DFT results

monoclinic RbV$_5$S$_8$ in Cm; DFT-r2SCAN; 46 component of the elastic stiffness tensor in Voigt notation 10.8 GPa
monoclinic C$_5$H$_3$N$_2$S$_2$ in P2$_1$; r2SCAN+rVV10; 44 component of the elastic stiffness tensor in Voigt notation 15.3 GPa; 55 component of the elastic stiffness tensor in Voigt notation 1.7 GPa; 66 component of the elastic stiffness tensor in Voigt notation 2.8 GPa; 15 component of the elastic stiffness tensor in Voigt notation -1.5 GPa; 25 component of the elastic stiffness tensor in Voigt notation -0.1 GPa; 35 component of the elastic stiffness tensor in Voigt notation 3.0 GPa
monoclinic Sr$_8$Pt$_2$Au in C2/m; DFT-r2SCAN; 11 component of the elastic stiffness tensor in Voigt notation 38.4 GPa; 12 component of the elastic stiffness tensor in Voigt notation 21.5 GPa; 13 component of the elastic stiffness tensor in Voigt notation 15.3 GPa; 22 component of the elastic stiffness tensor in Voigt notation 37.0 GPa; 23 component of the elastic stiffness tensor in Voigt notation 13.0 GPa; 33 component of the elastic stiffness tensor in Voigt notation 34.9 GPa
rhombohedral Ca$_2$LaSbO$_6$ in R$\bar{3}$; DFT-r2SCAN; 15 component of the elastic stiffness tensor in Voigt notation -13.9 GPa
hexagonal Y$_2$In in P6$_3$/mmc; DFT-r2SCAN; 11 component of the elastic stiffness tensor in Voigt notation 97.1 GPa; 12 component of the elastic stiffness tensor in Voigt notation 58.6 GPa; 13 component of the elastic stiffness tensor in Voigt notation 24.7 GPa; 33 component of the elastic stiffness tensor in Voigt notation 105 GPa; 44 component of the elastic stiffness tensor in Voigt notation 37.4 GPa
triclinic C$_{15}$H$_{18}$N$_2$ in P$\bar{1}$; r2SCAN+rVV10; 11 component of the elastic stiffness tensor in Voigt notation 21.1 GPa; 12 component of the elastic stiffness tensor in Voigt notation 6.1 GPa; 13 component of the elastic stiffness tensor in Voigt notation 5.3 GPa; 22 component of the elastic stiffness tensor in Voigt notation 23.0 GPa; 23 component of the elastic stiffness tensor in Voigt notation 10.0 GPa; 33 component of the elastic stiffness tensor in Voigt notation 22.7 GPa
monoclinic MnTiSe$_4$ in C2/m; r2SCAN+rVV10; 44 component of the elastic stiffness tensor in Voigt notation 27.9 GPa; 55 component of the elastic stiffness tensor in Voigt notation 15.0 GPa; 66 component of the elastic stiffness tensor in Voigt notation 22.0 GPa; 15 component of the elastic stiffness tensor in Voigt notation -7.9 GPa; 25 component of the elastic stiffness tensor in Voigt notation -3.9 GPa; 35 component of the elastic stiffness tensor in Voigt notation -19.0 GPa
hexagonal PrRh6Ge4 in P-6m2, no. 187; DFT-r2SCAN; 11 component of the elastic stiffness tensor in Voigt notation 300 GPa; 12 component of the elastic stiffness tensor in Voigt notation 129 GPa; 13 component of the elastic stiffness tensor in Voigt notation 150 GPa; 33 component of the elastic stiffness tensor in Voigt notation 275 GPa; 44 component of the elastic stiffness tensor in Voigt notation 95.8 GPa
cubic La$_3$IrBr$_3$ in I4$_1$32; r2SCAN+rVV10; 11 component of the elastic stiffness tensor in Voigt notation 38.5 GPa; 12 component of the elastic stiffness tensor in Voigt notation 29.7 GPa; 44 component of the elastic stiffness tensor in Voigt notation 12.3 GPa
monoclinic SbAsP$_2$ in Cm; r2SCAN+rVV10; 46 component of the elastic stiffness tensor in Voigt notation -8.5 GPa
Sr4BiAs2 in I-42d; r2SCAN+rVV10; 11 component of the elastic stiffness tensor in Voigt notation 69.5 GPa; 12 component of the elastic stiffness tensor in Voigt notation 21.7 GPa; 13 component of the elastic stiffness tensor in Voigt notation 17.2 GPa; 33 component of the elastic stiffness tensor in Voigt notation 86.9 GPa; 44 component of the elastic stiffness tensor in Voigt notation 14.7 GPa; 66 component of the elastic stiffness tensor in Voigt notation 7.3 GPa
orthorhombic CaFeIr in Imma; DFT-r2SCAN; 44 component of the elastic stiffness tensor in Voigt notation 51.9 GPa; 55 component of the elastic stiffness tensor in Voigt notation 67.1 GPa; 66 component of the elastic stiffness tensor in Voigt notation 38.7 GPa